Calculated properties

* CoNi2InSb (P-6m2, #187): r²SCAN+rVV10 volume of the unit cell (5 atoms) 75.50 Å³, volume per atom 15.10 Å³
* Cd3Al (P4/mmm, #123): SCAN unit-cell volume (Z = 1) 80.61 Å³, volume per atom 20.15 Å³
* Ba4NTe2Cl (P4mm): r²SCAN+rVV10 conventional cell volume (Z = 1) 296.0 Å³
* Zn2C (P-3m1): PBEsol conventional cell volume (3 atoms) 36.96 Å³
* PtGeI4Br2 (P1, #1): rev-vdW-DF2 volume of the unit cell (8 atoms) 265.8 Å³
* C12H9NO4 (P-1, #2): r²SCAN+rVV10 unit cell volume (Z = 2) 495.6 Å³, volume per atom 9.530 Å³
* high-pressure hexagonal Li2CO3: PBEsol volume of the unit cell 96.55 Å³, number of formula units Z 2
* PtPdSi2 (Cc, #9): PBE volume of the conventional unit cell (Z = 8) 486.4 Å³
* ZrPtIn (P-62m, #189): PBEsol unit cell volume (Z = 3) 172.2 Å³, volume per atom 19.13 Å³
* Zn6TeSe5 (C2): Stillinger-Weber (force field) unit cell volume 545.6 Å³, number of atoms in the cell 24
* Rb3ScF6 (P2_1/c, #14): r²SCAN unit-cell volume 386.8 Å³, number of formula units Z 2, volume per atom 19.34 Å³
* Ti8Ta (I4/mmm): PBEsol volume of the conventional unit cell 302.4 Å³, number of formula units Z 2